DFT results

Calculations on holes in Ba$_{3}$(BO$_{3}$)(PO$_{4}$) [#186] with r²SCAN with spin–orbit coupling yield a Seebeck coefficient at room temperature and a carrier concentration of 1e+18 cm⁻³ of 629 μV/K, a Seebeck coefficient at room temperature and a carrier concentration of 1e+19 cm⁻³ of 431 μV/K, a Seebeck coefficient at room temperature and a carrier concentration of 1e+20 cm⁻³ of 233 μV/K and a Seebeck coefficient at room temperature and a carrier concentration of 1e+21 cm⁻³ of 57 μV/K. With r²SCAN with spin–orbit coupling, we obtain for holes in Na$_{2}$CuAs [#63] (remark: The undoped crystal's own electrons and holes change the coefficient by 10 μV/K or more up to 10¹⁹ per cm³ at 900 K, and the second set's often at heavier doping and lower temperature too. Those values hang on the gap, and on giving electrons and holes the same relaxation time. r2SCAN usually makes a gap too narrow. HSE06 gives these bands a gap of 1.27 eV) a Seebeck coefficient at room temperature and a carrier concentration of 1e+18 cm⁻³ of 553 μV/K, a Seebeck coefficient at room temperature and a carrier concentration of 1e+19 cm⁻³ of 362 μV/K, a Seebeck coefficient at room temperature and a carrier concentration of 1e+20 cm⁻³ of 201 μV/K and a Seebeck coefficient at room temperature and a carrier concentration of 1e+21 cm⁻³ of 54 μV/K. Calculations on holes in Li$_{3}$Sc(BO$_{3}$)$_{2}$ [#14] with HSE06 with spin–orbit coupling yield a Seebeck coefficient at room temperature and a carrier concentration of 1e+18 cm⁻³ of 704 μV/K, a Seebeck coefficient at room temperature and a carrier concentration of 1e+19 cm⁻³ of 506 μV/K, a Seebeck coefficient at room temperature and a carrier concentration of 1e+20 cm⁻³ of 312 μV/K and a Seebeck coefficient at room temperature and a carrier concentration of 1e+21 cm⁻³ of 141 μV/K. With HSE06 with spin–orbit coupling, we obtain for holes in La$_{2}$GaN$_{3}$ [#15] a Seebeck coefficient at room temperature and a carrier concentration of 1e+18 cm⁻³ of 544 μV/K, a Seebeck coefficient at room temperature and a carrier concentration of 1e+19 cm⁻³ of 350 μV/K, a Seebeck coefficient at room temperature and a carrier concentration of 1e+20 cm⁻³ of 181 μV/K and a Seebeck coefficient at room temperature and a carrier concentration of 1e+21 cm⁻³ of 75 μV/K. With r²SCAN with spin–orbit coupling, we obtain for n-type carriers in Rb$_{2}$Au$_{3}$Tl [#51] (remark: The undoped crystal's own electrons and holes change the coefficient by 10 μV/K or more up to 10²⁰ per cm³ at 300 K, up to 10²⁰ at 600 K and up to 10²¹ at 900 K, and the second set's often at heavier doping and lower temperature too. Those values hang on the overlap, and on giving electrons and holes the same relaxation time. r2SCAN can close a real gap. HSE06 gives these bands no gap) a Seebeck coefficient at room temperature and a carrier concentration of 1e+18 cm⁻³ of 0 μV/K, a Seebeck coefficient at room temperature and a carrier concentration of 1e+19 cm⁻³ of 0 μV/K, a Seebeck coefficient at room temperature and a carrier concentration of 1e+20 cm⁻³ of -2 μV/K and a Seebeck coefficient at room temperature and a carrier concentration of 1e+21 cm⁻³ of -21 μV/K. Calculations on n-type carriers in CaLa$_{2}$S$_{2}$F$_{4}$ [#139] with HSE06 with spin–orbit coupling yield a Seebeck coefficient at room temperature and a carrier concentration of 1e+18 cm⁻³ of -431 μV/K, a Seebeck coefficient at room temperature and a carrier concentration of 1e+19 cm⁻³ of -239 μV/K and a Seebeck coefficient at room temperature and a carrier concentration of 1e+20 cm⁻³ of -86 μV/K. Calculations on holes in cubic perovskite potassium cadmium fluoride with HSE06 with spin–orbit coupling yield a Seebeck coefficient at room temperature and a carrier concentration of 1e+18 cm⁻³ of 693 μV/K, a Seebeck coefficient at room temperature and a carrier concentration of 1e+19 cm⁻³ of 494 μV/K, a Seebeck coefficient at room temperature and a carrier concentration of 1e+20 cm⁻³ of 296 μV/K and a Seebeck coefficient at room temperature and a carrier concentration of 1e+21 cm⁻³ of 102 μV/K. With r²SCAN with spin–orbit coupling, we obtain for holes in AgAlSiSe$_{4}$ [#82] a Seebeck coefficient at room temperature and a carrier concentration of 1e+18 cm⁻³ of 620 μV/K, a Seebeck coefficient at room temperature and a carrier concentration of 1e+19 cm⁻³ of 423 μV/K, a Seebeck coefficient at room temperature and a carrier concentration of 1e+20 cm⁻³ of 236 μV/K and a Seebeck coefficient at room temperature and a carrier concentration of 1e+21 cm⁻³ of 89 μV/K.